Simulation summary

* monoclinic Bi3 Sb1 Te6(010) [P21/m, no. 11], 8.6-Å-thick slab: LDA surface electron affinity 4.34 eV
* orthorhombic potassium strontium hexanitrocuprate(II) [Fmmm, no. 69], (010) face, terminated by 2 O, with SrCuN4O4 beneath, from the bulk band edges: HSE06 surface electron affinity 3.76 eV
* tetragonal Cd1 Se5 Zn4(100) [I-4m2, no. 119], Cd1 Se5 Zn4-terminated, with Cd1 Se5 Zn4 beneath, from the bulk band edges: HSE06 surface electron affinity 4.14 eV
* monoclinic F4 Ga1 H7 N2(110) [C2/m, no. 12], H-terminated, with H and NH2 beneath, from the bulk band edges: r2SCAN+rVV10 surface electron affinity 1.24 eV
* Cl2 Nb1 Se2, nanosheet, +1% in-plane uniaxial strain perpendicular to the shortest lattice vector: r2SCAN electron affinity 4.14 eV
* tetragonal Ag2 Al1 Ga1 Se4(101) [I-4, no. 82], Se-terminated, with Al beneath, from the bulk band edges: HSE06 surface electron affinity 4.40 eV
* Sr-hardystonite (strontium zinc silicate), (110) face, SiO-terminated, with 2 O beneath, from the bulk band edges: r2SCAN surface electron affinity 2.09 eV
* triclinic C3H12NNaO8P2(101) [P-1, no. 2], terminated by 2 H (out of H2O), with O, Na, H2O, H, O (out of H2O) and H beneath, from the bulk band edges: r2SCAN+rVV10 surface electron affinity 0.41 eV
* orthorhombic Br3 Cl1 Pd1 Tl2(010) [Amm2, no. 38], 15.2-Å-thick slab: r2SCAN surface electron affinity 4.10 eV
* orthorhombic Ba3 Br1 Ga1 S4(010) [Pnma, no. 62], Ba-terminated, with S beneath, from the bulk band edges: HSE06 surface electron affinity 0.33 eV
* tetragonal Cd2 Hg2 Mg1 Te5(1110) [I-4m2, no. 119], Cd2 Hg2 Mg1 Te5-terminated, with Cd2 Hg2 Mg1 Te5 beneath, from the bulk band edges: HSE06 surface electron affinity 4.51 eV
* monoclinic Ca1 F6 Mg2(20-1) [C2/m, no. 12], F-terminated, with Mg beneath, from the bulk band edges: r2SCAN surface electron affinity 1.21 eV
* monoclinic Cu2 Si1 Te3(021) [Cc, no. 9], Cu-terminated, with Te, Cu, Te and Cu beneath, from the bulk band edges: HSE06 surface electron affinity 4.45 eV
* cubic perovskite CsCdF3 [Pm-3m], (110) surface, ending in half a plane of F over CsCdF, from the bulk band edges: HSE06 surface electron affinity 3.33 eV
* beta-Sr2CrO4(100), O-terminated, with Sr (out of SrO) and SrO beneath, from the bulk band edges: HSE06 surface electron affinity 0.69 eV
* tetragonal silver gallium telluride(110) [I-42d, no. 122], Te-terminated, with AgGa beneath, from the bulk band edges: r2SCAN+rVV10 surface electron affinity 4.35 eV
* monoclinic Al2 As3 In1(010) [Cc, no. 9], 6.2-Å-thick slab: HSE03 surface electron affinity 4.57 eV
* chalcopyrite zinc tin nitride(001), terminated by Zn (out of ZnSn), with 2 N beneath, from the bulk band edges: HSE06 surface electron affinity 4.05 eV
* keatite (silicon dioxide), (001) face, terminated by a half-occupied layer of O, with a half-occupied layer of O, O, 3 Si, O, 2 O, 2 O, O, 3 Si, O, 2 O, 2 O, O, 3 Si, O and 2 O beneath, from the bulk band edges: r2SCAN surface electron affinity 3.72 eV; vs expt.: SiO2 (amorphous): surface electron affinity = 0.9 eV (300 K, approximate)
* half-Heusler YPdSb(111), terminated by a half-occupied layer of Y, with Sb beneath, from the bulk band edges: r2SCAN surface electron affinity 1.79 eV
* Ga6 In2 S1 Se7, tellurium dopant on a selenium site (Te(Se)) (site 1 of 7) in a sheet, site fraction 1/14: PBEsol+D3(BJ) electron affinity 3.91 eV
* HgZnSSe [P2221], (110) surface, 8.1 Å film: AM05 surface electron affinity 4.00 eV
* Cu2InGaTe2Se2 [C2], (20-1) surface, ending in Te over CuGa, from the bulk band edges: r2SCAN+rVV10 surface electron affinity 4.54 eV
* usovite (Ba2CaMgAl2F14), (001) face, terminated by a half-occupied layer of Ca, with F beneath, from the bulk band edges: r2SCAN surface electron affinity -0.31 eV
* orthorhombic P2 S6 Ti1(110) [Fdd2, no. 43], P-terminated, with a half-occupied layer of S, 3 S and P beneath, from the bulk band edges: r2SCAN surface electron affinity 4.66 eV
* trigonal Ba3 Nb2 O9 Sr1(01-11) [P-3m1, no. 164], terminated by a half-occupied layer of BaO, with Ba beneath, from the bulk band edges: r2SCAN surface electron affinity 0.43 eV
* monoclinic O1 S2 Tm2(10-2) [P21/c, no. 14], S-terminated, with Tm beneath, from the bulk band edges: r2SCAN (remark: 4f levels left out) surface electron affinity 2.79 eV
* triclinic La5 Mo2 O12(010) [P1, no. 1], terminated by 2 La, with 4 O beneath, from the bulk band edges: HSE06 surface electron affinity 0.64 eV
* Rb2PuO2Cl4 [C2/m], (110) surface, ending in Cl over Rb, from the bulk band edges: r2SCAN+rVV10 surface electron affinity 5.09 eV
* tetragonal Cd2 Mg1 Te4 Zn1(102) [I-4, no. 82], MgCd2ZnTe3-terminated, with Te beneath, from the bulk band edges: HSE06 surface electron affinity 3.76 eV
* tetragonal As2 O1 Sr4(101) [I4/mmm, no. 139], SrO-terminated, with Sr beneath, from the bulk band edges: HSE06 surface electron affinity 0.68 eV
* orthorhombic Br3 In1 Mg1(010) [Pnma, no. 62], 3.9-Å-thick slab: r2SCAN surface electron affinity 2.48 eV